GaNi5P in P4/mmm by PBEsol+DMFT → Sommerfeld coefficient 3.332 mJ/(mol K²)
NbSn2S3Se3 in P3m1, at 2 GPa by PBEsol+DMFT → Sommerfeld coefficient 8.217 mJ/(mol K²)
AuRuTi4 in P4/mmm by PBEsol+DMFT → Sommerfeld coefficient 8.730 mJ/(mol K²)
β1-Ni3Si by PBEsol+DMFT → Sommerfeld coefficient 7.152 mJ/(mol K²)
PtTiTaSe6 in Cm, at 0.5 GPa by PBEsol+DMFT → Sommerfeld coefficient 12.312 mJ/(mol K²)
Al3PtWTi in Amm2, -3% [010] uniaxial strain, lateral dimensions fixed by PBEsol+DMFT → Sommerfeld coefficient 3.474 mJ/(mol K²)
Ti3RhMnCo in I4/mmm by PBEsol+DMFT → Sommerfeld coefficient 20.004 mJ/(mol K²)
TaW6Ti in P4/mmm by PBEsol+DMFT → Sommerfeld coefficient 9.720 mJ/(mol K²)
Al3NiSc3Si2 in P-62m by PBEsol+DMFT → Sommerfeld coefficient 9.891 mJ/(mol K²)
Co2LaSb2 in Fmmm by PBEsol+DMFT → Sommerfeld coefficient 44.795 mJ/(mol K²)
Rh2MgSrGe2 in P-3m1 by PBEsol+DMFT → Sommerfeld coefficient 7.284 mJ/(mol K²)
ordered ScZr0.25Ti0.75Co2 in Pm-3m by PBEsol+DMFT → Sommerfeld coefficient 15.300 mJ/(mol K²)
Cu3GeO4(110) surface in Pmn2_1, 8.3 Å thick film by PBEsol+DMFT → Sommerfeld coefficient 6.968 mJ/(mol K²)
Fe3PtSi4 in R3 by PBEsol+DMFT → Sommerfeld coefficient 38.936 mJ/(mol K²)
RuIr2 in P-3m1 by PBEsol+DMFT → Sommerfeld coefficient 7.188 mJ/(mol K²)
Co2Zr in Fd-3m by PBEsol+DMFT → Sommerfeld coefficient 12.606 mJ/(mol K²)